Simulation summary

rock-salt NZr (No. 225)
functional: revTPSS
unit-cell volume (8 atoms): 96.16 Å³